DFT results

r2SCAN+rVV10 predicts that La3RhNTe in P21/m, No. 11 has a cell volume of 359.0 Å³ and a number of atoms in the cell of 12. r²SCAN gives LiCaAg2P2 in P-3m1 a volume of the conventional unit cell (Z = 1) of 108.5 Å³. r²SCAN predicts that ThMnRhP2 in P42/mmc, No. 131 has a unit cell volume of 170.9 Å³ and a number of formula units Z of 2. GGA-PBE gives KSrVS4 in P21 a cell volume V of 390.6 Å³ and a number of formula units Z of 2. HSE predicts that Cu4Sn3Bi in Pmm2, No. 25 has a cell volume of 157.4 Å³ and a number of atoms in the cell of 8. GGA-PBE gives Sn4SiGeN8 in Pm, No. 6 a unit cell volume (14 atoms) of 212.6 Å³. r²SCAN gives CuGaSe2 in P42/m, No. 84 a volume of the unit cell (8 atoms) of 220.1 Å³. PET-OMat-S (machine-learned potential) predicts that Ti4CuNi in P4/mmm has a volume of the unit cell of 90.27 Å³, a number of atoms in the cell of 6 and a volume per atom of 15.05 Å³.